Calculated properties

Compound	Space group	Case	Theory	Remark	Result	measured
PtFe8Nb3	R3m	-	DFT (r2SCAN)	-	site moments (Pt) 0.22 μB	-
amorphous HfO2 covered by Ir3V	-	-	DFT (r2SCAN)	a learned potential made the glass; this method failed a lab check: effective work function on HfO₂	effective work function 4.611 eV	-
NpAgLi2S4	P2/m	-	DFT (r2SCAN)	-	states at Fermi level with spin-orbit coupling 0.23 per eV per atom	-
CaV4O8	C2/m	-	r2SCAN+U	-	plasma frequency 1.13 eV; rms Fermi velocity 1.63 ×10⁵ m/s; resistivity times mean free path 65.1 ×10⁻¹⁶ Ω m²; lowest plasma frequency 0.20 eV; highest plasma frequency 1.75 eV; resistivity times mean free path along best axis 27.3 ×10⁻¹⁶ Ω m²	-
melt-quenched amorphous Zr2Al2O7	-	Y replacing Zr, mean across sites	DFT (r2SCAN)	the same calculation in HSE06 failed its lab check; a learned potential made the glass	transition level above valence band (0/-1) 0.25 eV	-
C30H24N4	P-1	-	r2SCAN+rVV10	-	bulk modulus 11 GPa	-
Ga12HgCs4Sb6P4	I-42m	-	DFT (r2SCAN)	-	bulk modulus 49 GPa	-
MgY4S2	Cmcm	-	r2SCAN+rVV10	-	electrons per atom (filled shells, Y 4d) 2.2; band centre from the Fermi level (filled shells, Y 4d) -2.01 eV; electrons per atom (filled shells, S 3p) 4.6; band centre from the Fermi level (filled shells, S 3p) -5.13 eV	-
Sr7Hf(BO3)6	R-3	-	DFT (r2SCAN)	-	mean phonon frequency (Sr) 131 cm-1; mean phonon frequency (Hf) 165 cm-1; mean phonon frequency (B) 898 cm-1; mean phonon frequency (O) 459 cm-1	-
Np2AgLiO2Te2	P-4m2	-	DFT (r2SCAN)	-	field gradient Vzz (Li) -0.032 ×10²¹ V/m²; field gradient's asymmetry (Li) 0.29; quadrupole coupling size (Li) 0.031 MHz; highest NQR line (Li) 0.016 MHz; field gradient Vzz (Ag) -3.46 ×10²¹ V/m²; field gradient's asymmetry (Ag) 0.14	-
ScSe deposited on ZnO(10-10)	-	-	DFT (r2SCAN)	-	interface energy -2.69 J/m²	-
Au2CuSn4	C2/m	-	hybrid DFT (HSE06)	doubtful: it includes the strain energy of another functional's geometry	formation energy -0.07 eV/atom	-
rock-salt europium monoxide	-	-	vdW-DF-cx	-	magnetic moment 3.46 μB/atom	saturation moment per atom = 3.5 μB (cubic)
MgBiCaSbO6	P21	-	MPB, on r2SCAN with the gap of HSE06	-	shortest wavelength at which a waveguide's dispersion is anomalous 623 nm	-
CsCuIBr6	P1	-	r2SCAN+rVV10	-	energy above hull 62 meV/atom; cohesive energy 2.29 eV/atom; density 4.20 g/cm³; formation energy with spin-orbit coupling -0.598 eV/atom	-
ZnIn2TeSe3	P1	-	r2SCAN+rVV10	-	mean on site force constant (Zn) 90 N/m; mean on site force constant (In) 135 N/m; mean on site force constant (Te) 115 N/m; mean on site force constant (Se) 116 N/m	-